Task: estimate the PET-MAD-S 1.6 (machine-learned potential) result for MgTiCuZn [F-43m].
Answer: wavenumber of the lowest-lying optical phonon at the Brillouin zone centre (negative if imaginary) 111.0 1/cm

Task: estimate the HSE06 result for Cs2Pb2BrCl5 [Amm2].
Answer: calculated Eg (direct) 2.88 eV, calculated band gap with SOC 1.75 eV and calculated SOC-corrected minimum direct gap 1.75 eV

Task: estimate the r2SCAN+rVV10 result for AgRbSeCl₆ [P312].
Answer: effective mass of holes in the a–b plane 11 m0 and hole effective mass along the c axis 30 m0

Task: estimate the r2SCAN result for TiGaF₇ [Imma].
Answer: enthalpy of formation -3.27 eV atom⁻¹

Q: What does r2SCAN give for ScTaO4 [P21/c]?
A: The K/G is 1.99, the vl is 7.25 km s⁻¹, the transverse sound velocity is 3.98 km s⁻¹, the mean sound speed is 4.44 km s⁻¹, the θD is 579 K and the minimum lattice contribution to the thermal conductivity is 1.6 W/m·K.

Q: What does r2SCAN give for TiHfP(112̄0) surface [P6̄2m] (top layer Ti, then 2 Hf)?
A: The WF is 4.19 eV.

Task: estimate the r2SCAN+U result for rutile-type FeF₂.
Answer: largest site-resolved magnetic moment 3.45 Bohr magnetons, net magnetization 0.00 T and E(lowest non-FM order) − E(FM) -19 meV per magnetic atom
Experimentally, FeF2 (P42/mnm) has an ordered moment of 4 μB (for Fe, 23 K). Experimentally, FeF2 (amorphous) has a saturation moment per atom of 1.3 μB (film, approximate; saturated at high field, below 21 K, magnetization).

Q: What does r2SCAN with HSE06 band edges give for substitutional N on the O site in KNa₂O₂H [I4mm] (site 2a at 0 0 0.36, in the growth that favours it most)?
A: The defect formation energy at mid-gap is 2.25 eV.

Task: estimate the r2SCAN+rVV10 result for Bi₄Ag₃SrBa₂ [P4̄m2].
Answer: B0 44 GPa

Task: estimate the r2SCAN+D3(BJ)-ATM result for FrRbK2OBr2 [I4mm] (remark: without LO-TO splitting).
Answer: highest optical phonon frequency at Γ 262 1/cm

Task: estimate the r2SCAN+rVV10 result for amorphous B46H27N27 at 2.363 g/cm³ (remark: a learned potential made the glass; the glass is under strong stress).
Answer: harmonic specific heat at 500 K 1.63 J/g·K and harmonic specific heat at 600 K 1.84 J/g·K

Q: What does r2SCAN with spin–orbit coupling give for tungstenite (WS₂) [P6₃/mmc] (remark: The undoped crystal's own electrons and holes change the coefficient by 10 μV/K or more up to 10¹⁸ per cm³ at 900 K, and the second set's often at heavier doping and lower temperature too. Those values hang on the gap, and on giving electrons and holes the same relaxation time. r2SCAN usually makes a gap too narrow. HSE06 gives these bands a gap of 1.60 eV)?
A: The undoped a-axis Seebeck coefficient at 900 K is -113 μV/K.

Q: What does HSEsol give for Y₃B₂ [R3̄m]?
A: The density of states N(E) averaged over approximately EF ± 0.2 eV is 0.769 states/eV per atom.

Task: estimate the HSE06 result for C₇H₄AsF₇N₄S₃ [P1̄].
Answer: calculated energy gap 2.43 eV

Q: What does a dielectric-dependent hybrid with spin–orbit coupling give for the LaSc0.5Al0.5O3/KSb0.25Nb0.75O3 heterojunction, coherently strained to (001)-oriented LaSc0.5Al0.5O3?
A: The VBO (first layer relative to the second layer) is 0.279 eV, the calculated energy gap of the first layer is 6.399 eV and the calculated energy gap of the second layer is 3.327 eV.

Q: What does r2SCAN+rVV10 and r2SCAN give for MgCu₂GeTe₄ [I4̄2m]?
A: The stiffness coefficient c11 is 71.3 GPa, the stiffness coefficient c12 is 45.0 GPa, the stiffness coefficient c13 is 43.6 GPa, the stiffness coefficient c33 is 68.9 GPa, the stiffness coefficient c44 is 28.9 GPa and the stiffness coefficient c66 is 30.6 GPa.

Task: estimate the optPBE-vdW result for substitutional Si on the Al site in AlAu [I4/mcm] (1 in 16) (remark: doubtful: it includes the strain energy of another functional's geometry).
Answer: substitutional energy 0.79 eV

Task: estimate the r2SCAN with spin–orbit coupling result for Cr₂CuBaO₈ [P1̄].
Answer: mL(Cu) with the spin axis along [1 0.33 0.36] 0.031 Bohr magnetons and mL(Cu) with the spin axis along [0.40 1 −0.96] 0.032 Bohr magnetons

Q: What does r2SCAN+rVV10 give for melt-quenched amorphous Si₂₅.₁P₇.₁O₆₇.₈ (remark: a learned potential made the glass; this method failed its lab check; its conductivities tend to be low)?
A: The thermal conductivity at 600 K from Allen-Feldman theory is 1.08 W/m·K.

Q: What does r2SCAN give for Ga₄BAs₅ [R3m]?
A: The volume is 21.0 Å^3/atom.

Task: estimate the HSE06 with spin–orbit coupling result for conduction-band electrons in wurtzite AlSb [P6₃mc].
Answer: (S²σ/τ)_max at T = 300 K 50 ×10¹⁰ W/(m K² s), (S²σ/τ)_max at T = 600 K 110 ×10¹⁰ W/(m K² s) and (S²σ/τ)_max at T = 900 K 170 ×10¹⁰ W/(m K² s)

Q: What does r2SCAN+U give for Ba2LaWO6 [C2/m]?
A: The E above hull is 29 meV per atom and the mass density is 7.17 g/cm^3.

Task: estimate the r2SCAN shifted to the HSE06 gap result for AuRhF5 [C2/c].
Answer: refractive index extrapolated to infinite wavelength 2.04, high-frequency dielectric constant 4.15, refractive index n (λ = 589 nm) 2.52, birefringence Δn at long wavelengths 0.335, optical birefringence at 589 nm 0.751 and optical absorption edge at 1 μm⁻¹ (direct transitions only) 2.19 eV

Q: What does r2SCAN+U give for VInBaF₆ [P3m1]?
A: The E above hull is 49 meV per atom and the mass density is 5.11 g/cm^3.